DFT results

- PbHg6Te7 in #160: r²SCAN+D3(BJ) volume of the conventional unit cell (hexagonal axes, 42 atoms) 1532 Å³, volume per atom 36.48 Å³
- Hf3Ru3Ge2Si in #189: PBEsol volume of the conventional unit cell (9 atoms) 140.6 Å³
- C15 NbCr2 in Fd-3m: PET-OMat-S (machine-learned potential) volume of the conventional unit cell (24 atoms) 336.1 Å³
- zinc blende AlP in #216: PBEsol volume of the conventional unit cell 163.8 Å³, number of formula units Z 4
- Sc4In2N in #139: MACE-MPA-0 (machine-learned potential) volume of the conventional unit cell (Z = 2) 290.6 Å³, volume per atom 20.75 Å³
- Sn2LaTaO6 in #12: PBE volume of the conventional unit cell (20 atoms) 319.8 Å³
- Na2ScTl in Fm-3m: r2SCAN volume of the conventional unit cell 390.9 Å³, number of formula units Z 4
- TiAsTe4 in #8: r²SCAN+D4 volume of the conventional unit cell 669.8 Å³, number of atoms in the cell 24
- Ca3Zn3Cd in Imm2: HISS volume of the conventional unit cell (Z = 2) 370.6 Å³
- CrB-type LaGa in #63: HISS volume of the conventional unit cell 227.7 Å³, number of formula units Z 4
- VNbN2 in #25: PET-OMAD-S (machine-learned potential) volume of the conventional unit cell 38.26 Å³, number of formula units Z 1, volume per atom 9.566 Å³
- CoPtGeSi in Pmn21: r2SCAN volume of the conventional unit cell 112.0 Å³, number of formula units Z 2
- AuHgF5 in #12: SevenNet-0 (machine-learned potential) volume of the conventional unit cell 263.2 Å³, number of atoms in the cell 14
- Zr3CO4 in P21/m: r²SCAN+rVV10 volume of the conventional unit cell (Z = 10) 959.2 Å³
- NbTiN in P4/nmm: AM05 volume of the conventional unit cell (Z = 2) 75.99 Å³
- NdCuO3 in Pnma: r2SCAN volume of the conventional unit cell 244.2 Å³, number of formula units Z 4